Calculated properties

HSE06 predicts that SnS2 (space group P2_1) has a unit cell volume (Z = 4) of 369.6 Å³.
r2SCAN gives Mg5Sb4 (space group Cmce) a unit-cell volume of 894.6 Å³ and a number of atoms in the cell of 36.
mBEEF gives HfRu2Ti (space group P4/mmm) a cell volume of 61.46 Å³ and a number of atoms in the cell of 4.
HSE06 predicts that Y3Zn2Ga (space group C2/m) has a volume of the conventional unit cell of 276.0 Å³ and a number of atoms in the cell of 12.
HSE06 gives Mg2Y2CuAu3 (space group I4mm) a conventional cell volume (16 atoms) of 323.3 Å³.
r2SCAN predicts that ZnMn2TiO6 (space group R3) has a unit-cell volume (hexagonal axes, Z = 3) of 304.9 Å³.
PET-OMat-S (machine-learned potential) gives GaAl3AsSb3 (space group R3m) a volume of the unit cell (hexagonal axes) of 682.6 Å³ and a number of atoms in the cell of 24.
MACE-MPA-0 (machine-learned potential) predicts that Mg2TiZrO6 (space group R3) has a unit cell volume (hexagonal axes, 30 atoms) of 339.7 Å³.
PBEsol gives K2RbAg3O6 (space group P2/m) a cell volume V (12 atoms) of 193.1 Å³.
r2SCAN predicts that MnCo2S4 (space group P-1) (remark: not the ground state; doubtful: it relaxed to a cell whose proportions differ from the given one's by over 8%) has a cell volume V of 110.0 Å³, a number of formula units Z of 1 and a volume per atom of 15.72 Å³.
LDA predicts that Ti3Cu2Ag (space group Pmmn) has a conventional cell volume (Z = 2) of 170.6 Å³ and a volume per atom of 14.22 Å³.
r2SCAN predicts that YAu4Zn3 (space group R-3m) has a conventional cell volume (hexagonal axes, 24 atoms) of 431.8 Å³.
MACE-MPA-0 (machine-learned potential) gives Bi2O2Te (space group Fmmm) a cell volume V (20 atoms) of 411.5 Å³.
r2SCAN gives EuIr2Si2 (space group P4/nmm) a conventional cell volume (10 atoms) of 171.3 Å³.
PBEsol gives Sn3ZnSe4 (space group R-3m) a unit cell volume (hexagonal axes) of 581.6 Å³ and a number of atoms in the cell of 24.
PET-OMAD-S+D3(BJ) (machine-learned potential) gives Hg2SSe (space group P-4m2) a unit-cell volume of 104.7 Å³, a number of formula units Z of 1 and a volume per atom of 26.18 Å³.